Simulation summary

- K2Li2TiS4 (potassium lithium titanium sulfide) (space group P42/mcm): DFT (r2SCAN) NN Ti–S separation 2.26 Å, NN Li–S separation 2.44 Å, NN K–S separation 3.41 Å